First-principles data

Within LDA, Ba2CdSeO6 in Fm-3m is found to have a 589 nm reflectivity of 15.03 %, an index of refraction at 589 nm of 2.219, a k at 589 nm of 0.290, an index of refraction at 193 nm of 2.712 and a k at 193 nm of 1.179.
the BaB<sub>6</sub> (211) surface in No. 221 was studied in r2SCAN, where its work function equals 3.41 eV. When BaB6 (Pm-3m) is measured, the work function is 3.45 eV (Richardson constant 16 A/cm2K2).
TlPaCl<sub>5</sub> in No. 15 was studied in r2SCAN+rVV10, where its mean Bader effective charge Q<sub>B</sub> of Tl equals 0.80 e, its mean Bader effective charge Q<sub>B</sub> of Pa equals 2.48 e and its mean Bader effective charge Q<sub>B</sub> of Cl equals -0.66 e.
CoAsO<sub>4</sub> in No. 74 was studied in r2SCAN+U shifted to the HSE06 gap, where its RI (long-wavelength limit) equals 2.09, its optical permittivity ε<sub>opt</sub> equals 4.38, its index of refraction at 589 nm equals 2.15, its birefringence Δn at long wavelengths equals 0.049, its birefringence Δn at 589 nm equals 0.063 and its V<sub>d</sub> equals 26.
CaAu2P in Cm was studied in r2SCAN, where its reflectance at 450 nm equals 52 %, its reflectance at 550 nm equals 34 %, its reflectance at 633 nm equals 29 % and its reflectance at 650 nm equals 29 %.
Within r2SCAN, Ti<sub>3</sub>Sb<sub>2</sub>(PO<sub>4</sub>)<sub>6</sub> in No. 146 is found to have a volume per atom of 13.3 Å³/atom.
Within r2SCAN+rVV10, 2H-MoSe<sub>2</sub> in No. 194 (600 K) is found to have a median group velocity v<sub>g</sub> of the heat carriers in the most thermally resistive direction of 1.3 km/s and a median lifetime of phonons carrying heat along the worst-conducting direction of 46 ps.
A neutral Ge-on-B antisite in Cr<sub>5</sub>B<sub>2</sub>Ge in No. 140 (32-atom supercell) was studied in r2SCAN, where its mean radial shift ⟨Δr⟩ of the defect's first neighbours (negative if inward) equals 0.164 Å and its displacement d<sub>max</sub> of the most displaced host atom equals 0.296 Å.
Within r2SCAN+rVV10 with HSE06 band edges, Sb replacing Ge in PdGeSeS<sub>2</sub> in No. 12 is found to have a (+/0) charge transition level above the VBM of 1.13 eV, a (+/0) charge transition level below the CBM of 0.91 eV, a (0/-) charge transition level above the VBM of 1.56 eV and a (0/-) charge transition level below the CBM of 0.48 eV.
Ba<sub>5</sub>Sb<sub>4</sub> in No. 64 was studied in r2SCAN+rVV10 and r2SCAN, where its wavenumber of the most intense infrared band equals 105 cm-1, its I<sub>IR</sub> of the strongest band equals 324 km/mol, its total IR intensity equals 1542 km/mol and its highest infrared-active longitudinal optical mode frequency equals 134 cm-1.
the MgBe<sub>2</sub>S<sub>3</sub> (101) surface in No. 9 was studied in r2SCAN, where its surface energy equals 0.60 J m-2.
Within r2SCAN, Au<sub>2</sub>BiP<sub>2</sub> in No. 63 is found to have a reflectance at 450 nm of 47 %, a reflectance at 550 nm of 54 %, a reflectance at 633 nm of 54 % and a reflectance at 650 nm of 55 %.
Within r2SCAN+rVV10, an atomically thin sheet of Tl<sub>2</sub>ReBr<sub>6</sub> in No. 12 (1L nanosheet) (remark: not the ground state) is found to have an electron band mass of 0.88 m0.
Within r2SCAN + spin-orbit coupling, holes in LaTa7O19 in P-6c2 (remark: The holes are so heavy that they may hop rather than move in bands, which the calculation assumes) is found to have a thermoelectric power (TEP) at 900 K with doping of 1e+18 per cubic centimetre of 873 uV/K, a thermoelectric power (TEP) at 900 K with doping of 1e+19 per cubic centimetre of 674 uV/K, a thermoelectric power (TEP) at 900 K with doping of 1e+20 per cubic centimetre of 476 uV/K and a thermoelectric power (TEP) at 900 K with doping of 1e+21 per cubic centimetre of 283 uV/K.
Zr<sub>2</sub>AgGa in No. 225 was studied in r2SCAN, where its Zr 4d projected DOS at the Fermi level (states/eV per Zr atom) equals 0.41, its Ag 4d projected DOS at the Fermi level (states/eV per Ag atom) equals 0.028, its Ga 4s projected DOS at the Fermi level (states/eV per Ga atom) equals 0.002 and its Ga 4p projected DOS at the Fermi level (states/eV per Ga atom) equals 0.053.
Within r2SCAN, HfNiAs in No. 187 (without spin polarization) is found to have a D<sub>calc</sub> of 11.18 g/cc, a cohesive energy of 5.50 eV/atom and a density of states at the Fermi level of 0.56 per eV per atom.
the RuPt<sub>2</sub> (001) surface in No. 139 (t<sub>film</sub> = 5.8 Å) was studied in r2SCAN+SOC, where its calculated bandgap energy equals 0.00 eV.
Ti<sub>3</sub>GeO in No. 221 was studied in SevenNet-0 (machine-learned potential), where its incompressibility equals 147 GPa.
amorphous Al74Si21Sc5 oxynitride with 14% N was studied in r2SCAN+rVV10 (remark: a learned potential made the glass), where its material density equals 3.042 g/cc, its Young modulus equals 149.663 GPa, its mean cationic coordination number ⟨CN⟩ equals 4.450, its average bond length d<sub>avg</sub> equals 1.814 Å and its ΔE<sub>form</sub> equals -2.885 eV/atom.
A self-trapped electron in BaZn2Si2O7 in Cmcm was studied in r2SCAN (remark: no self-trapped carrier was found), where its trapping energy E<sub>trap</sub> equals 0.00 eV.
the hexagonal GaN(11-20)/Bi<sub>2</sub>GeO<sub>5</sub>(100) heterojunction was studied in r2SCAN+rVV10 with HSE06 band edges, where its valence band discontinuity ΔE<sub>v</sub> (positive if higher in GaN) equals 1.16 eV and its conduction band discontinuity ΔE<sub>c</sub> (positive if higher in GaN) equals 0.829 eV.
alpha-Fe2O3 in R-3c was studied in optB86b-vdW, where its spin moment of iron equals 3.25 Bohr magnetons. In the lab, it shows an ordered moment of 5 μB (α, corundum, for Fe).
Within rVV10, In<sub>2</sub>SiGeS<sub>6</sub> in No. 8 is found to have an electron band mass of 0.40 m0.
Within r2SCAN, Dy(IO<sub>3</sub>)<sub>3</sub> in No. 14 (remark: 4f levels left out) is found to have an energy above the convex hull of 0.0 meV per atom, a D<sub>calc</sub> of 5.73 g/cc and a SOC-corrected formation energy of -1.050 eV/atom. Experiment gives Dy(IO3)3 (phase not stated) a density of 5.86 g/cm³ (calculated X-ray density) and a formation enthalpy of -329 kcal/mol, or -1.1 eV/atom (298 K).